First-principles data

[r2SCAN] In₄CdAs₄Se (R3m, #160): unit cell volume (hexagonal axes, Z = 3) = 857.7 Å³, volume per atom = 28.59 Å³
[r2SCAN] Be₃Cu₂Ru (P4/mmm, #123): unit cell volume = 59.94 Å³, number of atoms in the cell = 6
[r2SCAN] SnCdLi₂Te₃Se (Cm, #8): unit cell volume = 498.1 Å³, number of formula units Z = 2
[vdW-DF-cx] V₂FeO₄ (Fd-3m, #227): unit cell volume (56 atoms) = 576.8 Å³
[LDA] GeSb₂S₄ (I-4m2, #119): unit cell volume (14 atoms) = 309.2 Å³
[PBEsol] Nb2MoSe (P4/nmm): unit cell volume (8 atoms) = 142.1 Å³, volume per atom = 17.76 Å³
[PBEsol] CuNiSi₂ (Pmn2₁, #31): unit cell volume (8 atoms) = 100.7 Å³, volume per atom = 12.58 Å³
[PBE] PtSi (P63mc): unit cell volume = 78.50 Å³, number of atoms in the cell = 4
[MACE-MPA-0 (machine-learned potential)] V₈N (Fm-3m, #225): unit cell volume (Z = 4) = 457.5 Å³
[HSEsol] GaYO₃ (R3c, #161): unit cell volume (hexagonal axes) = 328.8 Å³, number of formula units Z = 6
[HSE06] Sr2RuO5 (P21/c): unit cell volume (32 atoms) = 472.6 Å³
[r2SCAN] NbP3O9 (Cc): unit cell volume = 705.6 Å³, number of formula units Z = 4, volume per atom = 13.57 Å³